At the r2SCAN+U level, ZnCr₂O(PO₄)₂ (space group Pnma) shows an energy above hull (E_hull) of 49 meV per atom and a ρ of 4.02 g cm⁻³.
According to r2SCAN+rVV10, KNa₄GeAs₃ (space group Pnma) has an energy above hull (E_hull) of 0.0 meV per atom, an atomization energy per atom of 2.61 eV atom⁻¹ and a ρ of 3.07 g cm⁻³.
According to r2SCAN, MgSO₃ (magnesium sulphite) (space group Pnma) has an energy above hull (E_hull) of 124 meV per atom, an atomization energy per atom of 4.61 eV atom⁻¹ and a ρ of 2.72 g cm⁻³.
According to r2SCAN, KSnH₃ (space group P2₁/m) has an energy above hull (E_hull) of 46 meV per atom, an atomization energy per atom of 2.34 eV atom⁻¹, a ρ of 2.79 g cm⁻³ and a formation energy with SOC of -0.114 eV atom⁻¹.
According to r2SCAN, Ag₂VO₂(AsO₄) (space group P1̄) has an energy above hull (E_hull) of 1 meV per atom, an atomization energy per atom of 4.45 eV atom⁻¹ and a ρ of 5.56 g cm⁻³.
According to r2SCAN+rVV10, Na₂MgSiSe₄ (space group I4̄) has an energy above hull (E_hull) of 32 meV per atom, an atomization energy per atom of 3.55 eV atom⁻¹ and a ρ of 3.31 g cm⁻³.
According to r2SCAN, SrCaHgPb (space group F-43m) has an energy above hull (E_hull) of 8 meV per atom, an atomization energy per atom of 2.50 eV atom⁻¹, a ρ of 7.20 g cm⁻³ and a formation energy with SOC of -0.739 eV atom⁻¹.
According to r2SCAN+rVV10, C₁₅H₁₂N₁₀O₂ (space group P1̄) has an energy above hull (E_hull) of 284 meV per atom, an atomization energy per atom of 5.07 eV atom⁻¹ and a ρ of 1.60 g cm⁻³.
At the r2SCAN level, Na2Li2PdO4 (space group C2/m) shows an energy above hull (E_hull) of 61 meV per atom, an atomization energy per atom of 3.74 eV atom⁻¹ and a ρ of 4.06 g cm⁻³.
According to r2SCAN, PbSbO2Br (space group Cmcm) has an energy above hull (E_hull) of 0.0 meV per atom, an atomization energy per atom of 3.83 eV atom⁻¹, a ρ of 7.26 g cm⁻³ and a formation energy with SOC of -1.278 eV atom⁻¹.
According to r2SCAN+U, Fe₂WO₆ (space group Pnnm) has an energy above hull (E_hull) of 78 meV per atom and a ρ of 6.37 g cm⁻³.
According to r2SCAN, Na₂TbScSe₄ (space group P2/m) (remark: 4f levels left out) has an energy above hull (E_hull) of 12 meV per atom and a ρ of 4.82 g cm⁻³.
At the r2SCAN+rVV10 level, Na₆GeBr₈ (space group Fm3̄m) shows an energy above hull (E_hull) of 3 meV per atom, an atomization energy per atom of 3.06 eV atom⁻¹ and a ρ of 3.47 g cm⁻³.
At the r2SCAN+rVV10 level, Rb₃CeDy₃Se₈ (space group R3̄m) (remark: 4f levels left out) shows an energy above hull (E_hull) of 25 meV per atom and a ρ of 5.25 g cm⁻³.
According to r2SCAN+U, Li2Co3MnO8 (space group C2/m) has an energy above hull (E_hull) of 7 meV per atom and a ρ of 4.84 g cm⁻³.
At the r2SCAN+U+rVV10 level, TlBiVI₆ (space group P312) shows an energy above hull (E_hull) of 45 meV per atom, a ρ of 5.46 g cm⁻³ and a formation energy with SOC of -0.546 eV atom⁻¹.
According to r2SCAN+U, FrFe(CO₃)₂ (space group R3̄) has an energy above hull (E_hull) of 0.0 meV per atom, a ρ of 4.57 g cm⁻³ and a formation energy with SOC of -1.716 eV atom⁻¹.
Experimentally, ZrW2O8 (P213) has a density of 5.08 g/cm³. According to r2SCAN+rVV10, ZrW₂O₈ (zirconium tungstate) (space group C2/m) has an energy above hull (E_hull) of 63 meV per atom, an atomization energy per atom of 6.81 eV atom⁻¹, a ρ of 6.20 g cm⁻³ and a formation energy with SOC of -2.661 eV atom⁻¹.
When LiMoO2(AsO4) (Pna21) is measured, the density is 4.35 g/cm³ (directly measured density). At the r2SCAN level, LiMoO2(AsO4) (space group Pna21) shows an energy above hull (E_hull) of 18 meV per atom, an atomization energy per atom of 4.87 eV atom⁻¹ and a ρ of 4.43 g cm⁻³.
According to r2SCAN+U+rVV10, Hg3MnBr8 (space group R-3m) has an energy above hull (E_hull) of 20 meV per atom, a ρ of 6.20 g cm⁻³ and a formation energy with SOC of -0.693 eV atom⁻¹.
At the r2SCAN level, LiAgTe (space group F-43m) shows an energy above hull (E_hull) of 11 meV per atom, an atomization energy per atom of 2.88 eV atom⁻¹, a ρ of 5.59 g cm⁻³ and a formation energy with SOC of -0.631 eV atom⁻¹.
At the r2SCAN+rVV10 level, Cs₂Sr₂BiP (space group P4mm) shows an energy above hull (E_hull) of 36 meV per atom, an atomization energy per atom of 2.82 eV atom⁻¹, a ρ of 4.34 g cm⁻³ and a formation energy with SOC of -0.893 eV atom⁻¹.
At the r2SCAN level, AmTiSbO₆ (space group P312) shows an energy above hull (E_hull) of 21 meV per atom, an atomization energy per atom of 5.61 eV atom⁻¹, a ρ of 7.14 g cm⁻³ and a formation energy with SOC of -2.664 eV atom⁻¹.
At the r2SCAN+rVV10 level, CsTaSe3 (space group P63mc) shows an energy above hull (E_hull) of 5 meV per atom, an atomization energy per atom of 4.62 eV atom⁻¹, a ρ of 6.07 g cm⁻³ and a formation energy with SOC of -1.175 eV atom⁻¹.